Calculated properties

LaPtSi2(010) surface in Cmcm, half a layer of La termination above Pt by r2SCAN => workfunction 1.85 eV
Au4In6Sr in I-42m by r2SCAN => principal EFG component V_zz at the Sr site 6.95 ×10²¹ V/m², EFG asymmetry parameter η at the Sr site 0.00, absolute value of eQV_zz/h at the strontium nucleus 51.3 MHz, highest nuclear quadrupole resonance frequency of strontium 8.55 MHz
Al2BiS4 in P4/nnc by derived from HSE06, and from the study of self-trapping (r2SCAN+rVV10, with the carrier's self-interaction removed), with any spin-orbit correction => calculated energy gap, corrected for any spin-orbit coupling, minus the depth of the self-trapped hole (STH) state measured from the VBM 1.42 eV
MnO3Zr in R3c by PET-OMat-S (machine-learned potential) => B_0 160 GPa